First-principles data

| Formula | Space group | System | Theory | Remark | Result |
|---|---|---|---|---|---|
| Ag2SeO3 | P2_1/c, no. 14 | Cd_Ag, site 4e at 0.23 0.08 0.13 | r²SCAN with HSE06 band edges | - | E(+/−) - E_VBM 2.80 eV |
| Ba2TiO4 | P21/c | Sm on Ba's site, site 4e at 0.03 -0.0 0.3 | r²SCAN with HSE06 band edges | 4f levels left out | E(+/0) - E_VBM 4.58 eV; E_CBM - E(+/0) 1.16 eV |
| B-Ta2O5 | C2/c, no. 15 | F_O, site 8f at 0.11 0.45 0.97 | r²SCAN with HSE06 band edges | further charges may be stable | E(+/0) - E_VBM 4.21 eV; E_CBM - E(+/0) 0.48 eV |
| amorphous SnO2 | - | N on O's site, mean over sites | HSE06 hybrid DFT | this method failed its lab check; a learned potential made the glass | E(+/0) - E_VBM 2.12 eV; E_CBM - E(+/0) 0.19 eV; E(0/−) - E_VBM 1.88 eV; E_CBM - E(0/−) 0.42 eV; E(+/−) - E_VBM 2.00 eV; E_CBM - E(+/−) 0.31 eV |
| InSbO4 | P2_1/c, no. 14 | Ni_In | r²SCAN with HSE06 band edges | - | E(+/0) - E_VBM 0.96 eV; E_CBM - E(+/0) 1.77 eV; E(0/−) - E_VBM 1.80 eV; E_CBM - E(0/−) 0.93 eV |
| tetragonal PbTeO3 | - | Te_Pb | r²SCAN with HSE06 band edges | - | E(2+/0) - E_VBM 2.51 eV; E_CBM - E(2+/0) 1.31 eV; E(0/2−) - E_VBM 2.69 eV; E_CBM - E(0/2−) 1.13 eV |
| AgGaSiS4 | I-4 | Ag vacancy | DD-RSH-CAM | further charges may be stable | E(+/−) - E_VBM 0.48 eV; E_CBM - E(+/−) 3.79 eV |
| Hf3SiO8 | I-42m, no. 121 | O_i | HSE06 hybrid DFT | - | E(2+/+) - E_VBM 0.13 eV; E_CBM - E(2+/+) 6.19 eV; E(+/0) - E_VBM 1.04 eV; E_CBM - E(+/0) 5.28 eV; E(0/2−) - E_VBM 2.65 eV; E_CBM - E(0/2−) 3.67 eV |
| BiInO3 | Pna2_1, no. 33 | Sn_Bi | r²SCAN with HSE06 band edges | - | E(+/−) - E_VBM 2.38 eV; E_CBM - E(+/−) 1.80 eV |
| BaAgScSe3 | P2_1/m, no. 11 | V_Ba | HSE06 hybrid DFT | - | E(0/−) - E_VBM 0.03 eV; E_CBM - E(0/−) 1.39 eV; E(−/2−) - E_VBM 0.11 eV; E_CBM - E(−/2−) 1.30 eV |
| BiTaO4 | Pnna | Ta vacancy | r²SCAN with HSE06 band edges | - | E(0/2−) - E_VBM 1.34 eV; E_CBM - E(0/2−) 3.11 eV; E(2−/3−) - E_VBM 1.65 eV; E_CBM - E(2−/3−) 2.80 eV |
| Er3CuSnS7 | P63 | S vacancy, site 6c at 0.08 0.56 0.25 | DD-RSH-CAM | further charges may be stable; 4f levels left out | E(2+/0) - E_VBM 1.15 eV; E_CBM - E(2+/0) 1.72 eV |
| BaHfF6 | Cmme, no. 67 | S_F, site 8m at 0 0.07 0.16 | HSE06 hybrid DFT | further charges may be stable | E(3+/+) - E_VBM 3.54 eV; E_CBM - E(3+/+) 5.98 eV; E(+/0) - E_VBM 4.29 eV; E_CBM - E(+/0) 5.24 eV; E(0/−) - E_VBM 4.61 eV; E_CBM - E(0/−) 4.91 eV |
| ScSiSe3 | R-3, no. 148 | P_Se | r²SCAN+rVV10 with HSE06 band edges | - | E(0/−) - E_VBM 1.00 eV; E_CBM - E(0/−) 1.03 eV |
| SrMgGe | Pnma, no. 62 | B_Ge | r²SCAN with HSE06 band edges | - | E(0/−) - E_VBM 0.01 eV; E_CBM - E(0/−) 0.38 eV |
| Cu2SiSe3 | Cc, no. 9 | Ni_Cu, site 4a at 0.01 0.25 0.5 | HSE06 hybrid DFT | - | E(+/0) - E_VBM 0.19 eV; E_CBM - E(+/0) 1.21 eV |
| Ba5Ta4O15 | P-3m1, no. 164 | V_Ta, site 2d at 1/3 2/3 0.9 | HSE06 hybrid DFT | - | E(+/0) - E_VBM 0.84 eV; E_CBM - E(+/0) 3.69 eV; E(2−/5−) - E_VBM 1.51 eV; E_CBM - E(2−/5−) 3.02 eV |
| MgO2 | Pa-3 | N on O's site | HSE06 hybrid DFT | - | E(+/0) - E_VBM 1.42 eV; E_CBM - E(+/0) 4.93 eV; E(0/−) - E_VBM 2.88 eV; E_CBM - E(0/−) 3.48 eV |
| MgZnSe2 | P-4m2 | Fe on Mg's site | r²SCAN+rVV10 with HSE06 band edges | - | E(+/0) - E_VBM 1.06 eV; E_CBM - E(+/0) 1.88 eV; E(0/−) - E_VBM 2.88 eV; E_CBM - E(0/−) 0.06 eV |
| Ag2BiSbSe4 | Imma | Sn on Sb's site | r²SCAN with HSE06 band edges | - | E(0/−) - E_VBM 0.00 eV; E_CBM - E(0/−) 0.66 eV |
| glassy Al2HfO5 | - | Cu_i, mean over sites | r2SCAN meta-GGA | the same calculation in HSE06 failed its lab check; a learned potential made the glass | E(3+/2+) - E_VBM -0.45 eV; E(2+/+) - E_VBM 1.37 eV; E(+/0) - E_VBM 4.10 eV; E(0/−) - E_VBM 3.51 eV; E(+/−) - E_VBM 3.81 eV |
| baddeleyite (ZrO2) | - | nearest-neighbor F_O–V_O pair | HSE06 hybrid DFT | at or just beyond a band edge in HSE06 | E(−/2−) - E_VBM 5.22 eV; E_CBM - E(−/2−) -0.02 eV |
| glassy TeO2 | - | H_i, mean over sites | HSE06 hybrid DFT | this method failed its lab check; a learned potential made the glass | E(+/0) - E_VBM 3.07 eV; E_CBM - E(+/0) 0.85 eV; E(0/−) - E_VBM 1.90 eV; E_CBM - E(0/−) 2.02 eV; E(+/−) - E_VBM 2.48 eV; E_CBM - E(+/−) 1.44 eV |
| ordered Cd0.8Zn0.2S | R3m, no. 160 | Al_Zn | r²SCAN with HSE06 band edges | - | E(+/0) - E_VBM 2.17 eV; E_CBM - E(+/0) 0.03 eV |